Calculated properties

GGA-PBEsol predicts that tungsten germanide (WGe2) (space group I4/mmm, tetragonal) has a unit cell volume of 89.57 Å³, a number of formula units Z of 2 and a volume per atom of 14.93 Å³.